orthorhombic intermetallic Sr₃Zn₉Ga₂ (space group Immm) was studied in r2SCAN, where its real part of the dielectric function at 633 nm equals -11 and its absorptive part ε_2 of the complex permittivity for 633 nm light equals 23.
Within r²SCAN+rVV10, monoclinic C₅H₁₁KO₈S (space group P2₁) is found to have an absolute value of eQV_zz/h at the sulfur nucleus of 4.82 MHz and a S NQR frequency ν_NQR (highest line) of 2.46 MHz.
Within r²SCAN+rVV10, monoclinic CdCN₃H₆I₃ (space group Cc) is found to have an E_hull of 14 meV atom⁻¹, an atomisation energy per atom of 3.43 eV atom⁻¹, a mass density of 3.54 g/cm^3 and a ΔE_f with SOC of -0.440 eV atom⁻¹.
Within r2SCAN, TiNbPdCu (space group P4mm) is found to have a density of states at the Fermi energy of 0.63 per eV per atom.
Within r²SCAN+rVV10, the (111) facet of cubic Nb₂Ru₆B (niobium ruthenium boride) (space group Fm-3m) is found to have a specific surface energy of 3.2 J/m².
Within r2SCAN, hexagonal LaRh₆P₄ (lanthanum rhodium phosphide) (space group P-6m2) is found to have an unscreened free-electron (Drude) plasma energy of 2.84 eV, a lowest bare plasma energy over all polarisations of 2.64 eV, a lowest-energy plasmon of 18.20 eV, a percentage of solar radiation absorbed by an opaque slab of 49 %, a visible light transmission (VLT) through a 10 nm film of 20 % and a spectral width of the indefinite-permittivity range of 0.00 eV.
tetragonal intermetallic VRuNi₂ (space group P4/mmm) was studied in MACE-MPA-0 (machine-learned potential) (remark: without LO-TO splitting), where its ω_max(Γ) equals 233 cm^-1.
Within r²SCAN + spin-orbit coupling, valence-band holes in tetragonal thallium indium ditelluride (remark: The undoped crystal's own electrons and holes change the coefficient by 10 μV/K or more up to 10¹⁸ per cm³ at 600 K and up to 10¹⁹ at 900 K, and the second set's often at heavier doping and lower temperature too. Those values hang on the gap, and on giving electrons and holes the same relaxation time. r2SCAN usually makes a gap too narrow. HSE06 gives these bands a gap of 0.84 eV) is found to have a thermopower S with 1e+18 carriers/cm³ at 900 K of 7 μV/K, a thermopower S with 1e+19 carriers/cm³ at 900 K of 336 μV/K, a thermopower S with 1e+20 carriers/cm³ at 900 K of 184 μV/K and a thermopower S with 1e+21 carriers/cm³ at 900 K of 87 μV/K.
Re on ZnO(000-1) was studied in r2SCAN, where its interface energy equals 0.39 J/m².
Within HSE06, triclinic CaMn₂P₄O₁₄ (space group P1) is found to have a computed smallest direct band-gap energy E_g,dir of 2.97 eV.
BaCaCu (space group Cmcm) was studied in r2SCAN (remark: metallic, and in good metals electrons carry most of the heat), where its T_Debye equals 164 K and its minimum phonon thermal conductivity equals 0.31 W/(m·K).
Within r2SCAN, monoclinic ZnCu₂SiTe₂S₂ (space group C2) (at 600 kelvin) is found to have a 3rd-order/2nd-order force ratio in percent for thermal displacements with classical statistics of 29, a 4ph percentage of the scattering rate of heat-carrying modes of 20 and a percentage contribution of tunneling to thermal conductivity of 5.
monoclinic intermetallic Zr₆NbRh₂ (space group C2/m) was studied in r2SCAN, where its Im ε_inter at ħω = 3 eV equals 16 and its Im ε_inter at ħω = 5 eV equals 11.
Within r²SCAN+U, monoclinic Cu₂Na₂PoO₆ (space group C2/m) is found to have a copper 3d occupation number per atom of 9.2, a Cu 3d-band center vs. VBM (occupied states) of -3.21 eV, a polonium 6p occupation number per atom of 1.3, a Po 6p-band center vs. VBM (occupied states) of -4.96 eV, an oxygen 2p occupation number per atom of 5.1 and an O 2p-band center vs. VBM (occupied states) of -2.48 eV.
Within r2SCAN, the neutral Te vacancy in rhombohedral Sc₂BiTe (scandium bismuth telluride) (space group R3m) (simulation box of 28 atoms) is found to have a density of states within about 0.4 eV of the Fermi energy of 0.681 states/eV per atom.
Within r2SCAN, cubic intermetallic V₃Sn (space group Pm-3n) is found to have a bulk modulus of 117 GPa.
Within vdW-DF3-opt1, cubic intermetallic WAl (space group Fd-3m) is found to have a computed band-gap energy of 0.0 eV.
MoWC2 (space group P-6m2) was studied in HSE06, where its C33 equals 1004 GPa, its C44 equals 320.3 GPa, its Poisson's ratio (Voigt–Reuss–Hill average) equals 0.210, its speed of sound (longitudinal, polycrystalline) equals 8.036 km/s, its transverse sound velocity v_t of the polycrystalline aggregate equals 4.868 km/s and its Θ_D (elastic) equals 738.5 K.
The F self-interstitial in L-antimony(III) oxyfluoride (space group Pnma) (in the growth regime where the defect forms most readily) was studied in r²SCAN+rVV10 with HSE06 band edges, where its formation energy E_f of the defect with charge -1 for a Fermi level at the top of the valence band equals 2.53 eV.
InAlN2 (space group P3m1) (+0.5% biaxial strain in the (11-20) plane) was studied in r2SCAN, where its a equals 3.318 Å, its unit-cell edge length c equals 5.484 Å, its mass density equals 5.417 g/cm^3, its average nearest-neighbor distance ⟨d_NN⟩ equals 1.954 Å, its distance from indium to the closest atom in its first coordination shell equals 2.102 Å and its longest In–X distance (X = first-shell neighbor) equals 2.192 Å.
Pd5SbSe2 (space group I4/mmm) was studied in r²SCAN+rVV10, where its Im ε_inter at ħω = 3 eV equals 8.2 and its Im ε_inter at ħω = 5 eV equals 5.8.
Within PBEsol, orthorhombic Mg₂BeSSe₂ (space group Imm2) is found to have a total (electronic + ionic) dielectric constant of 8.
orthorhombic InS (indium monosulfide) (space group Pnnm) (biaxially strained by -3.6% in the (100) plane, cell otherwise fixed) was studied in PBEsol (remark: doubtful: it relaxed to a cell whose proportions differ from the given one's by over 8%), where its elastic strain energy equals 25.41 meV atom⁻¹ and its mean in-plane stress (negative in compression) equals -5.388 GPa.
Within r2SCAN, hexagonal Sr₃BO₃As (space group P6₃/mmc) is found to have a square root of the per-axis mean-square displacement (MSD) of Sr at 0 K of 0.042 Å, a square root of the per-axis mean-square displacement (MSD) of B at 0 K of 0.053 Å, a square root of the per-axis mean-square displacement (MSD) of As at 0 K of 0.045 Å and a square root of the per-axis mean-square displacement (MSD) of O at 0 K of 0.060 Å.
Within SevenNet-0 (machine-learned potential), Ir2Cu4Al9 (space group P-3m1) is found to have a ΔE_f of -0.5 eV atom⁻¹.
Within r2SCAN, tetragonal Cr₅SiB₂ (space group I4/mcm) is found to have a mass density of 6.15 g/cm^3, a ΔE vs. competing phases of 27 meV atom⁻¹, an atomisation energy per atom of 4.58 eV atom⁻¹ and a density of states at the Fermi level of 0.34 per eV per atom.
Within r2SCAN, NpIr2P2 (space group P4/nmm) is found to have an unscreened plasma frequency of 1.93 eV, a root mean square (RMS) electron velocity on the Fermi surface of 2.81 ×10⁵ m/s, a product of electrical resistivity ρ and carrier mean free path λ of 41.1 ×10⁻¹⁶ Ω m², a minimum plasma energy ħω_p of 1.62 eV, an ω_p,max of 2.07 eV and a best-axis ρλ of 35.7 ×10⁻¹⁶ Ω m².
rhombohedral NiCoTe₆ (nickel cobalt telluride) (space group R-3) was studied in r2SCAN, where its mean atomic volume equals 24 Å^3/atom.
tetragonal intermetallic Zr₂FeIr₉ (space group P4/mmm) was studied in r2SCAN, where its electric field gradient V_zz at Zr equals -0.55 ×10²¹ V/m², its asymmetry parameter η of the Zr EFG tensor equals 0.00, its absolute value of eQV_zz/h at the zirconium nucleus equals 2.32 MHz, its Zr NQR frequency ν_NQR (highest line) equals 0.696 MHz, its electric field gradient V_zz at Fe equals -0.56 ×10²¹ V/m² and its asymmetry parameter η of the Fe EFG tensor equals 0.00.
Mn2ZrS4 (space group P4122) was studied in r²SCAN + spin-orbit coupling, where its MAE density equals 0.018 MJ/m³ and its anisotropy energy E_ani equals 0.0082 meV per magnetic atom.
Within r2SCAN, a dilute Ge impurity in cubic intermetallic La₅Ru₃Al₂ (space group I2₁3) (remark: it replaces Al; with a chemical potential of -1.09 eV for the replaced atom) is found to have an enthalpy of solution from the pure element of -1.68 eV.
Within SG4, Br on the Te site in a sheet of ZrTe (zirconium monotelluride) (1-in-18 replacement) (remark: doubtful: it includes the strain energy of another functional's geometry) is found to have a ΔE_sub of 0.6 eV.